With r2SCAN + spin-orbit coupling, we obtain for holes in Ta6Ca4O19 (space group I23) a Seebeck coefficient at 600 K and a carrier concentration of 1e+18 cm⁻³ of 789 μV/K, a Seebeck coefficient at 600 K and a carrier concentration of 1e+19 cm⁻³ of 591 μV/K, a Seebeck coefficient at 600 K and a carrier concentration of 1e+20 cm⁻³ of 394 μV/K and a Seebeck coefficient at 600 K and a carrier concentration of 1e+21 cm⁻³ of 204 μV/K. Calculations on holes in LaSiBO5 (space group P31) with r2SCAN + spin-orbit coupling yield a Seebeck coefficient at 600 K and a carrier concentration of 1e+18 cm⁻³ of 743 μV/K, a Seebeck coefficient at 600 K and a carrier concentration of 1e+19 cm⁻³ of 544 μV/K, a Seebeck coefficient at 600 K and a carrier concentration of 1e+20 cm⁻³ of 345 μV/K and a Seebeck coefficient at 600 K and a carrier concentration of 1e+21 cm⁻³ of 135 μV/K. Calculations on holes in HfSrO3 (space group R-3c) with HSE06 + spin-orbit coupling yield a Seebeck coefficient at 600 K and a carrier concentration of 1e+18 cm⁻³ of 845 μV/K, a Seebeck coefficient at 600 K and a carrier concentration of 1e+19 cm⁻³ of 647 μV/K, a Seebeck coefficient at 600 K and a carrier concentration of 1e+20 cm⁻³ of 448 μV/K and a Seebeck coefficient at 600 K and a carrier concentration of 1e+21 cm⁻³ of 253 μV/K. With HSE06 + spin-orbit coupling, we obtain for holes in Sc3O3(PO4) (space group R3m) a Seebeck coefficient at 600 K and a carrier concentration of 1e+18 cm⁻³ of 811 μV/K, a Seebeck coefficient at 600 K and a carrier concentration of 1e+19 cm⁻³ of 613 μV/K, a Seebeck coefficient at 600 K and a carrier concentration of 1e+20 cm⁻³ of 415 μV/K and a Seebeck coefficient at 600 K and a carrier concentration of 1e+21 cm⁻³ of 219 μV/K. With r2SCAN + spin-orbit coupling, we obtain for n-type conduction in Al2BiS4 (space group P4/nnc) a Seebeck coefficient at 600 K and a carrier concentration of 1e+18 cm⁻³ of -682 μV/K, a Seebeck coefficient at 600 K and a carrier concentration of 1e+19 cm⁻³ of -484 μV/K, a Seebeck coefficient at 600 K and a carrier concentration of 1e+20 cm⁻³ of -285 μV/K and a Seebeck coefficient at 600 K and a carrier concentration of 1e+21 cm⁻³ of -79 μV/K. Calculations on n-type conduction in SnB2F8 (space group C2/m) with HSE06 + spin-orbit coupling yield a Seebeck coefficient at 600 K and a carrier concentration of 1e+18 cm⁻³ of -625 μV/K, a Seebeck coefficient at 600 K and a carrier concentration of 1e+19 cm⁻³ of -427 μV/K, a Seebeck coefficient at 600 K and a carrier concentration of 1e+20 cm⁻³ of -235 μV/K and a Seebeck coefficient at 600 K and a carrier concentration of 1e+21 cm⁻³ of -83 μV/K. With r2SCAN + spin-orbit coupling, we obtain for n-type conduction in pyrochlore Ta2Ca2O7 a Seebeck coefficient at 600 K and a carrier concentration of 1e+18 cm⁻³ of -688 μV/K, a Seebeck coefficient at 600 K and a carrier concentration of 1e+19 cm⁻³ of -491 μV/K, a Seebeck coefficient at 600 K and a carrier concentration of 1e+20 cm⁻³ of -299 μV/K and a Seebeck coefficient at 600 K and a carrier concentration of 1e+21 cm⁻³ of -134 μV/K. With HSE06 + spin-orbit coupling, we obtain for holes in Pt4Zr2HfSb4 (space group I-42m) a Seebeck coefficient at 600 K and a carrier concentration of 1e+18 cm⁻³ of 638 μV/K, a Seebeck coefficient at 600 K and a carrier concentration of 1e+19 cm⁻³ of 441 μV/K, a Seebeck coefficient at 600 K and a carrier concentration of 1e+20 cm⁻³ of 253 μV/K and a Seebeck coefficient at 600 K and a carrier concentration of 1e+21 cm⁻³ of 100 μV/K. With HSE06 + spin-orbit coupling, we obtain for holes in CdSe (space group R3m) a Seebeck coefficient at 600 K and a carrier concentration of 1e+18 cm⁻³ of 600 μV/K, a Seebeck coefficient at 600 K and a carrier concentration of 1e+19 cm⁻³ of 403 μV/K, a Seebeck coefficient at 600 K and a carrier concentration of 1e+20 cm⁻³ of 213 μV/K and a Seebeck coefficient at 600 K and a carrier concentration of 1e+21 cm⁻³ of 75 μV/K. With r2SCAN + spin-orbit coupling, we obtain for holes in CaCu4P2 (space group P42/mnm) (remark: The undoped crystal's own electrons and holes change the coefficient by 10 μV/K or more up to 10²¹ per cm³ at 300 K, up to 10²¹ at 600 K and up to 10²¹ at 900 K, and the second set's often at heavier doping and lower temperature too. Those values, of which some even have their sign reversed, hang on the overlap, and on giving electrons and holes the same relaxation time. r2SCAN can close a real gap) a Seebeck coefficient at 600 K and a carrier concentration of 1e+18 cm⁻³ of -9 μV/K, a Seebeck coefficient at 600 K and a carrier concentration of 1e+19 cm⁻³ of -9 μV/K, a Seebeck coefficient at 600 K and a carrier concentration of 1e+20 cm⁻³ of -9 μV/K and a Seebeck coefficient at 600 K and a carrier concentration of 1e+21 cm⁻³ of -9 μV/K. Calculations on holes in CdAlSbTe (space group R3m) with r2SCAN + spin-orbit coupling yield a Seebeck coefficient at 600 K and a carrier concentration of 1e+18 cm⁻³ of 510 μV/K, a Seebeck coefficient at 600 K and a carrier concentration of 1e+19 cm⁻³ of 320 μV/K, a Seebeck coefficient at 600 K and a carrier concentration of 1e+20 cm⁻³ of 166 μV/K and a Seebeck coefficient at 600 K and a carrier concentration of 1e+21 cm⁻³ of 59 μV/K. With HSE06 + spin-orbit coupling, we obtain for n-type conduction in Li3NaSi6 (space group Pnma) a Seebeck coefficient at 600 K and a carrier concentration of 1e+18 cm⁻³ of -201 μV/K, a Seebeck coefficient at 600 K and a carrier concentration of 1e+19 cm⁻³ of -447 μV/K, a Seebeck coefficient at 600 K and a carrier concentration of 1e+20 cm⁻³ of -266 μV/K and a Seebeck coefficient at 600 K and a carrier concentration of 1e+21 cm⁻³ of -85 μV/K. With r2SCAN + spin-orbit coupling, we obtain for electrons in Ba2BiSbS5 (space group Cmc21) (remark: The undoped crystal's own electrons and holes change the coefficient by 10 μV/K or more up to 10¹⁹ per cm³ at 300 K, up to 10²⁰ at 600 K and up to 10²⁰ at 900 K, and the second set's often at heavier doping and lower temperature too. Those values, of which some even have their sign reversed, hang on the gap, and on giving electrons and holes the same relaxation time. r2SCAN can close a real gap. HSE06 gives these bands a gap of 0.22 eV) a Seebeck coefficient at 600 K and a carrier concentration of 1e+18 cm⁻³ of 25 μV/K, a Seebeck coefficient at 600 K and a carrier concentration of 1e+19 cm⁻³ of 12 μV/K, a Seebeck coefficient at 600 K and a carrier concentration of 1e+20 cm⁻³ of -78 μV/K and a Seebeck coefficient at 600 K and a carrier concentration of 1e+21 cm⁻³ of -61 μV/K. Calculations on n-type conduction in Bi2DyO4Cl (space group P4/mmm) with r2SCAN + spin-orbit coupling yield a Seebeck coefficient at 600 K and a carrier concentration of 1e+18 cm⁻³ of -439 μV/K, a Seebeck coefficient at 600 K and a carrier concentration of 1e+19 cm⁻³ of -246 μV/K and a Seebeck coefficient at 600 K and a carrier concentration of 1e+20 cm⁻³ of -90 μV/K. Calculations on electrons in YZnPO (space group R-3m) with r2SCAN + spin-orbit coupling yield a Seebeck coefficient at 600 K and a carrier concentration of 1e+18 cm⁻³ of -703 μV/K, a Seebeck coefficient at 600 K and a carrier concentration of 1e+19 cm⁻³ of -505 μV/K, a Seebeck coefficient at 600 K and a carrier concentration of 1e+20 cm⁻³ of -308 μV/K and a Seebeck coefficient at 600 K and a carrier concentration of 1e+21 cm⁻³ of -124 μV/K. Calculations on n-type conduction in Sb8Te9 (space group R-3m) with r2SCAN + spin-orbit coupling (remark: The undoped crystal's own electrons and holes change the coefficient by 10 μV/K or more up to 10¹⁹ per cm³ at 300 K, up to 10²⁰ at 600 K and up to 10²⁰ at 900 K, and the second set's often at heavier doping and lower temperature too. Those values, of which some even have their sign reversed, hang on the overlap, and on giving electrons and holes the same relaxation time. r2SCAN can close a real gap. HSE06 gives these bands no gap) yield a Seebeck coefficient at 600 K and a carrier concentration of 1e+18 cm⁻³ of 22 μV/K and a Seebeck coefficient at 600 K and a carrier concentration of 1e+20 cm⁻³ of -72 μV/K. Calculations on electrons in InGeTaO6 (space group P-31c) with r2SCAN + spin-orbit coupling yield a Seebeck coefficient at 600 K and a carrier concentration of 1e+18 cm⁻³ of -493 μV/K, a Seebeck coefficient at 600 K and a carrier concentration of 1e+19 cm⁻³ of -301 μV/K, a Seebeck coefficient at 600 K and a carrier concentration of 1e+20 cm⁻³ of -152 μV/K and a Seebeck coefficient at 600 K and a carrier concentration of 1e+21 cm⁻³ of -93 μV/K. Calculations on n-type conduction in TbKS2 (space group R-3m) with r2SCAN + spin-orbit coupling yield a Seebeck coefficient at 600 K and a carrier concentration of 1e+18 cm⁻³ of -627 μV/K, a Seebeck coefficient at 600 K and a carrier concentration of 1e+19 cm⁻³ of -429 μV/K, a Seebeck coefficient at 600 K and a carrier concentration of 1e+20 cm⁻³ of -237 μV/K and a Seebeck coefficient at 600 K and a carrier concentration of 1e+21 cm⁻³ of -84 μV/K. Calculations on n-type conduction in ScNaS2 (space group R-3m) with HSE06 + spin-orbit coupling yield a Seebeck coefficient at 600 K and a carrier concentration of 1e+18 cm⁻³ of -658 μV/K, a Seebeck coefficient at 600 K and a carrier concentration of 1e+19 cm⁻³ of -460 μV/K, a Seebeck coefficient at 600 K and a carrier concentration of 1e+20 cm⁻³ of -266 μV/K and a Seebeck coefficient at 600 K and a carrier concentration of 1e+21 cm⁻³ of -104 μV/K. With HSE06 + spin-orbit coupling, we obtain for holes in SnGeO4 (space group Cmmm) a Seebeck coefficient at 600 K and a carrier concentration of 1e+18 cm⁻³ of 632 μV/K, a Seebeck coefficient at 600 K and a carrier concentration of 1e+19 cm⁻³ of 434 μV/K, a Seebeck coefficient at 600 K and a carrier concentration of 1e+20 cm⁻³ of 242 μV/K and a Seebeck coefficient at 600 K and a carrier concentration of 1e+21 cm⁻³ of 92 μV/K. With HSE06 + spin-orbit coupling, we obtain for n-type conduction in AlCa2SbO6 (space group P2_1/c) a Seebeck coefficient at 600 K and a carrier concentration of 1e+18 cm⁻³ of -491 μV/K, a Seebeck coefficient at 600 K and a carrier concentration of 1e+19 cm⁻³ of -296 μV/K and a Seebeck coefficient at 600 K and a carrier concentration of 1e+20 cm⁻³ of -123 μV/K. With r2SCAN + spin-orbit coupling, we obtain for n-type conduction in CsKCl2O8 (space group R-3m) a Seebeck coefficient at 600 K and a carrier concentration of 1e+18 cm⁻³ of -511 μV/K, a Seebeck coefficient at 600 K and a carrier concentration of 1e+19 cm⁻³ of -315 μV/K and a Seebeck coefficient at 600 K and a carrier concentration of 1e+20 cm⁻³ of -137 μV/K. Calculations on holes in CH4N3Rb (space group Pnma) with HSE06 + spin-orbit coupling yield a Seebeck coefficient at 600 K and a carrier concentration of 1e+18 cm⁻³ of 707 μV/K, a Seebeck coefficient at 600 K and a carrier concentration of 1e+19 cm⁻³ of 509 μV/K, a Seebeck coefficient at 600 K and a carrier concentration of 1e+20 cm⁻³ of 312 μV/K and a Seebeck coefficient at 600 K and a carrier concentration of 1e+21 cm⁻³ of 132 μV/K. With r2SCAN + spin-orbit coupling, we obtain for holes in Rb3HSe2O8 (space group C2/c) (remark: The holes are so heavy that they may hop rather than move in bands, which the calculation assumes) a Seebeck coefficient at 600 K and a carrier concentration of 1e+18 cm⁻³ of 810 μV/K, a Seebeck coefficient at 600 K and a carrier concentration of 1e+19 cm⁻³ of 611 μV/K, a Seebeck coefficient at 600 K and a carrier concentration of 1e+20 cm⁻³ of 413 μV/K and a Seebeck coefficient at 600 K and a carrier concentration of 1e+21 cm⁻³ of 219 μV/K.